formula	symmetry	case	theory	ΔEf [eV]
Cd2 Mg1 S1 Se2	No. 36	neutral missing selenium atom (v_Se), under selenium-rich conditions	r2SCAN+rVV10	3.15